DFT results

r2SCAN run on NdZnSbO (space group P4/nmm) finished: Nd phonon band center = 125 1/cm, Zn phonon band center = 121 1/cm, Sb phonon band center = 111 1/cm, O phonon band center = 378 1/cm
r2SCAN run on rhombohedral Ba3NbO8Sr3 (space group R-3m) finished: Ba phonon band center = 91 1/cm, Sr phonon band center = 127 1/cm, Nb phonon band center = 226 1/cm, O phonon band center = 315 1/cm
r2SCAN+rVV10 run on monoclinic CeRb2S6Sc2 (space group C2/m) finished: Rb phonon band center = 79 1/cm, Ce phonon band center = 132 1/cm, Sc phonon band center = 206 1/cm, S phonon band center = 221 1/cm
r2SCAN+rVV10 run on monoclinic Ag2GaInSe2Te2 (space group C2) finished: Ag phonon band center = 75 1/cm, In phonon band center = 119 1/cm, Ga phonon band center = 166 1/cm, Te phonon band center = 114 1/cm, Se phonon band center = 145 1/cm
r2SCAN run on triclinic NbO3Rb (space group P-1) finished: Rb phonon band center = 78 1/cm, Nb phonon band center = 253 1/cm, O phonon band center = 420 1/cm
r2SCAN+rVV10 run on monoclinic AgCuIn2Se2Te2 (space group C2) finished: Ag phonon band center = 78 1/cm, Cu phonon band center = 116 1/cm, In phonon band center = 117 1/cm, Te phonon band center = 114 1/cm, Se phonon band center = 146 1/cm
r2SCAN+rVV10 run on tolbachite (CuCl2) (space group C2/m) finished: Cu phonon band center = 156 1/cm, Cl phonon band center = 188 1/cm
r2SCAN run on YPd2B2C (space group I4/mmm) finished: Y phonon band center = 121 1/cm, Pd phonon band center = 161 1/cm, B phonon band center = 498 1/cm, C phonon band center = 570 1/cm
r2SCAN+U run on monoclinic Al3CrO6 (space group Pc) finished: Al phonon band center = 422 1/cm, Cr phonon band center = 349 1/cm, O phonon band center = 531 1/cm
r2SCAN+rVV10 run on monoclinic F10SrTe2 (space group C2/c) finished: Sr phonon band center = 110 1/cm, Te phonon band center = 193 1/cm, F phonon band center = 292 1/cm
r2SCAN run on monoclinic Br3Gd5O10Se2 (space group C2/m) finished: Gd phonon band center = 131 1/cm, Se phonon band center = 259 1/cm, Br phonon band center = 94 1/cm, O phonon band center = 414 1/cm
r2SCAN run on orthorhombic Ag3O7P2 (space group Imma) finished: mean vibrational frequency = 410 1/cm, Debye temperature from the mean lattice vibrational frequency = 786 K, largest phonon band gap = 170 1/cm, phonon zero-point energy E_ZP = 76.2 meV atom⁻¹, isochoric specific heat capacity (298 K) = 0.429 J/g·K